DFT results

yttrium orthoaluminate in Imma, no. 74
functional: MACE-MPA-0 (machine-learned potential)
VRH shear modulus G: 82.11 GPa
polycrystalline Young's modulus (Hill): 213.6 GPa
highest zone-center phonon frequency of the computed cell: 742.9 cm⁻¹
ν_VRH: 0.301
longitudinal sound velocity vl (polycrystalline): 7.430 km/s
shear sound speed (polycrystalline): 3.965 km/s
expt.: YAlO3 (perovskite structure, Pnma): longitudinal speed of sound = 8.12 km/s (polycrystal), transverse speed of sound = 4.57 km/s (polycrystal)

magnesium thioaluminate in I-42m, no. 121
functional: PET-OMat-S+D3(BJ) (machine-learned potential)
VRH shear modulus G: 15.18 GPa
polycrystalline Young's modulus (Hill): 41.12 GPa
C11: 66.22 GPa
C12: 61.17 GPa
C13: 30.08 GPa
C33: 60.37 GPa